Simulation summary

cubic Sn3N4 (tin nitride) (I-43d)
functional: DFT (PBE)
conventional cell volume (28 atoms): 428.2 Å³
volume per atom: 15.29 Å³

trigonal GeSi3O8 (P3m1)
functional: DFT (PBEsol)
conventional cell volume: 220.2 Å³
number of formula units Z: 1

tetragonal intermetallic Nb8Cu (I4/mmm)
functional: DFT (r2SCAN)
conventional cell volume (18 atoms): 313.1 Å³

hexagonal intermetallic Au2Pt (P63/mmc)
functional: DFT (PBEsol)
conventional cell volume: 99.47 Å³
number of formula units Z: 2

α-HfNI
functional: rev-vdW-DF2
conventional cell volume: 143.2 Å³
number of formula units Z: 2

cubic intermetallic Ti3VNi2 (Fd-3m)
functional: DFT (r2SCAN)
conventional cell volume (96 atoms): 1368 Å³
volume per atom: 14.25 Å³

CrBr2 (C2/m)
functional: PBE+D3(BJ)
remark: not the ground state
conventional cell volume (Z = 2): 156.4 Å³

NiPd2Zn (P4/mmm)
functional: revPBE
conventional cell volume: 55.91 Å³
number of atoms in the cell: 4

cubic intermetallic La3Pb (Pm-3m)
functional: DFT (r2SCAN)
conventional cell volume: 131.6 Å³
number of atoms in the cell: 4

tetragonal SrIrGe3 (strontium iridium germanide) (I4mm)
functional: N12
conventional cell volume: 195.7 Å³
number of formula units Z: 2

hexagonal intermetallic LaAlBi2 (P6/mmm)
functional: DFT (PBEsol)
conventional cell volume: 695.5 Å³
number of formula units Z: 6

Sn2W2S3Se5 (Pm)
functional: r2SCAN+rVV10
conventional cell volume: 273.8 Å³
number of atoms in the cell: 12

orthorhombic ordered Hf0.125Zr0.125Ti0.75Si (Cmmm)
functional: DFT (PBEsol)
conventional cell volume (32 atoms): 477.0 Å³

trigonal ordered Mo0.5W0.5SeTe (P3m1)
functional: rVV10
conventional cell volume: 142.8 Å³
number of atoms in the cell: 6

cubic Ti6In2C (titanium indium carbide) (Fm-3m)
functional: DFT (PBEsol)
conventional cell volume: 576.3 Å³
number of formula units Z: 4
volume per atom: 16.01 Å³

PbCd3S4 (Cm)
functional: DFT-LDA
conventional cell volume: 395.0 Å³
number of formula units Z: 2

hexagonal intermetallic AcPdTl (P63/mmc)
functional: DFT (r2SCAN)
conventional cell volume (Z = 2): 164.5 Å³
volume per atom: 27.41 Å³

hcp Lu
functional: PET-OMat-S (machine-learned potential)
conventional cell volume (2 atoms): 59.02 Å³

monoclinic CsBaP7 (cesium barium phosphide) (P21/m)
functional: r2SCAN+rVV10
conventional cell volume: 536.9 Å³
number of atoms in the cell: 18

alpha-berlinite (AlPO4)
functional: DFT (PBE)
conventional cell volume (Z = 3): 247.5 Å³
volume per atom: 13.75 Å³

monoclinic Ba4Mn2Nb2O11 (barium manganese niobium oxide) (C2/m)
functional: r2SCAN+U
conventional cell volume: 557.5 Å³
number of formula units Z: 2

SrSnMoO6 (P312)
functional: DFT (r2SCAN)
conventional cell volume: 130.3 Å³
number of atoms in the cell: 9
volume per atom: 14.48 Å³

CaH2 (Fm-3m)
functional: DFT (PBEsol)
conventional cell volume: 154.6 Å³
number of formula units Z: 4

rhombohedral InGa2AlSb4 (indium gallium aluminum antimonide) (R3m)
functional: LAK
conventional cell volume (hexagonal axes): 778.6 Å³
number of formula units Z: 3

rhombohedral InGaAsSb (R3m)
functional: PET-OMAD-S (machine-learned potential)
conventional cell volume (hexagonal axes): 342.8 Å³
number of formula units Z: 3

orthorhombic SnPbSi4Ge6 (C222)
functional: PET-OMAD-S (machine-learned potential)
conventional cell volume: 572.5 Å³
number of atoms in the cell: 24
volume per atom: 23.85 Å³

Au2CdSiS3Te (Cm)
functional: DFT (r2SCAN)
conventional cell volume: 386.6 Å³
number of formula units Z: 2

NaLiC2 (Imm2)
functional: DFT (PBE)
conventional cell volume (8 atoms): 124.1 Å³

rhombohedral NaNiVF6 (sodium nickel vanadium fluoride) (R3)
functional: r2SCAN+U
conventional cell volume (hexagonal axes, 27 atoms): 339.7 Å³
volume per atom: 12.58 Å³

Eu3In4Si6 (P-3m1)
functional: PBE+U
conventional cell volume: 324.3 Å³
number of atoms in the cell: 13
volume per atom: 24.95 Å³

rhombohedral Li3CaCuTe3 (lithium calcium copper telluride) (R3m)
functional: r2SCAN+rVV10
conventional cell volume (hexagonal axes): 570.0 Å³
number of atoms in the cell: 24

RhPdZnIn (Cmm2)
functional: hybrid DFT (HSE06)
conventional cell volume: 122.6 Å³
number of atoms in the cell: 8